Al3CuP2Se2 (No. 115), Se on the P site by r2SCAN with HSE06 band edges -> donor level (1+/0) above Ev 1.83 eV, donor level (1+/0) below Ec 0.08 eV
Cd3ClNa4O12V3 (No. 218) by r²SCAN -> shear modulus 10 GPa, Young's modulus 27 GPa
LiNpS4Sc (No. 74) by r²SCAN -> largest spin magnetic moment in an atom-centered sphere 2.93 μB
Br8Cs3KZn2 (No. 164) by r2SCAN+rVV10 -> size of the Zn NMR quadrupolar coupling CQ 9.73 MHz, position of the highest-frequency peak in the zinc NQR spectrum 2.92 MHz
Pr2RhNpO8 (P-1) by r²SCAN (remark: 4f levels left out) -> calculated band gap Eg 0.3 eV
Ba3Mn2ZrO9 (P63/mmc) by HSE06 -> electronic dielectric constant 4.97, refr. index 2.23, birefringence Δn 0.147, sub-bandgap reflectance 0.145, electronic contribution to the polarizability 27.2 Å³ per formula unit
a-As26S74 by r2SCAN+rVV10 (remark: a learned potential made the glass) -> average As Born effective charge Z* 1.87 e, average S Born effective charge Z* -0.66 e
BaAgIn6 (P4/mmm) by PET-OMAD-S (machine-learned potential) -> volume 27 Å³ per atom
alpha-tin (No. 227) by RPBE -> elastic constant C33 51.1 GPa, elastic constant C44 25.2 GPa, elastic constant C66 25.2 GPa; vs lab value: C44 36.2 GPa (gray tin, 300 K)
Al3AsBP3 (No. 156) by r²SCAN -> volume 19 Å³ per atom
HfPt6Zn5 (No. 65) by r²SCAN -> formation energy -0.7 eV atom⁻¹
Lu5N5W2 (No. 139) by r²SCAN -> calculated density 13.16 g/cc, energy relative to the most stable decomposition products 87 meV atom⁻¹, atomisation energy per atom 6.76 eV atom⁻¹, DOS at the Fermi level 0.16 per eV per atom
K2SiTe4Zn (No. 121) by PBEsol -> direction-averaged hole mass mh (harmonic mean) 0.575 m₀, polycrystalline shear modulus in the Voigt-Reuss-Hill approximation 12.12 GPa, E_Hill 30.49 GPa, elastic constant C11 34.16 GPa, elastic constant C12 14.44 GPa, elastic constant C13 9.00 GPa
Cu4Ga3La2Mg (No. 115) by r²SCAN -> L* 77, CIELAB red-green coordinate a* 3, CIELAB b* 2, CIELAB chroma 4
manganese(II) nitride (No. 167) by r²SCAN -> electronic DOS at the Fermi energy 0.27 per eV per atom
Pd4Si12Sr (No. 204) by r²SCAN -> volume 17 Å³ per atom
amorphous Si35Ge31Se34 by r2SCAN+rVV10 (remark: a learned potential made the glass; this method failed its lab check; its conductivities tend to be low) -> thermal conductivity (Allen-Feldman, 100 K) 0.201 W/mK, thermal conductivity (Allen-Feldman, 150 K) 0.223 W/mK, thermal conductivity (Allen-Feldman, 200 K) 0.234 W/mK, thermal conductivity (Allen-Feldman, 250 K) 0.239 W/mK, thermal conductivity (Allen-Feldman, 400 K) 0.246 W/mK, thermal conductivity (Allen-Feldman, 500 K) 0.248 W/mK
Fe2Mo3O8 (No. 36) by r2SCAN+U -> closest Mo–O contact distance 1.95 angstrom, closest Fe–O contact distance 1.97 angstrom
Ca2Cu4Ga2La (No. 12) by r²SCAN -> spectral reflectance R(λ) at 450 nm 51 %, spectral reflectance R(λ) at 550 nm 61 %, spectral reflectance R(λ) at 633 nm 64 %, spectral reflectance R(λ) at 650 nm 65 %
yttrium oxytungstate (No. 13), Y 3d5/2 photoelectron line by HSE06 -> binding energy relative to the valence band maximum 153.06 eV
aluminum sulfide (No. 9) by r²SCAN -> vibrational free energy F_vib at T = 50 K 53 meV atom⁻¹, vibrational free energy F_vib at T = 100 K 51 meV atom⁻¹, vibrational free energy F_vib at T = 200 K 40 meV atom⁻¹, vibrational free energy F_vib at T = 298 K 20 meV atom⁻¹, vibrational free energy F_vib at T = 600 K -80 meV atom⁻¹, vibrational free energy F_vib at T = 1000 K -270 meV atom⁻¹
LaPtAs (P63/mmc) by r²SCAN -> product of resistivity and electron mean free path along the least favourable axis 113 ×10⁻¹⁶ Ω m²
InSb2Se (No. 8) by r2SCAN+rVV10 -> indium 5s density of states at the Fermi energy per eV per indium atom 0.18, indium 5p density of states at the Fermi energy per eV per indium atom 0.13, antimony 5s density of states at the Fermi energy per eV per antimony atom 0.029, antimony 5p density of states at the Fermi energy per eV per antimony atom 0.19, selenium 4p density of states at the Fermi energy per eV per selenium atom 0.17
GaLa12Ni6 (No. 204) by r²SCAN -> imaginary part of the interband dielectric function at 3 eV 12, imaginary part of the interband dielectric function at 5 eV 5.6
In2CuGa3O6 (C2/m), -3% biaxial strain in the (001) plane by r²SCAN -> lowest optical-branch frequency at the BZ center (negative for an imaginary mode) 57.22 cm^-1
Nb8Ru (No. 139), (301) slab by r²SCAN -> electron work function 4.5 eV
MnCu7 (Fm-3m) by r2SCAN + spin-orbit coupling -> anisotropy constant K -0.17 MJ/m³, magnetocrystalline anisotropy (MCA) -0.098 meV per magnetic atom
V3Cu (Cmmm), at 10 GPa by HSEsol -> lowest optical-branch frequency at the BZ center (negative for an imaginary mode) 93.17 cm^-1
PtZn3 (I4/mmm) by r²SCAN -> TCR at 300 K 0.35 % per K, ρ(77 K) 2.0 μΩ·cm, lowest 8 nm nanowire resistivity among the three axes at 300 K 22 μΩ·cm, current-weighted average electron MFP ⟨ℓ⟩ at 300 K 12 nm, Drude relaxation time at 300 K 11 fs, electronic part of the thermal conductivity at 300 K derived from the electrical resistivity via the W–F law 73 W/mK
BLiO5U (No. 14) by HSE06 -> calculated smallest direct band-gap energy Eg,dir 3.95 eV, calculated energy gap including spin-orbit interaction 3.77 eV, calculated direct band gap with SOC 3.77 eV
BaBiFMg (No. 129), C substitutional on Bi, in the growth environment that most promotes this defect by r2SCAN+rVV10 with HSE06 band edges -> defect formation energy at the valence band maximum (q = +1) 2.87 eV, defect formation energy at the valence band maximum (q = 0) 2.24 eV, defect formation energy at the valence band maximum (q = -1) 2.93 eV
Na3Nd2PaTe6 (No. 12), Na 1s photoelectron line, reference: sodium, in space group 229 by r²SCAN -> electron binding energy with the Fermi level taken as zero 1072.99 eV, core-electron binding energy shift (ΔCEBE) 1.19 eV, ΔBE (initial-state contribution) -0.09 eV, final-state screening contribution to the chemical shift 1.28 eV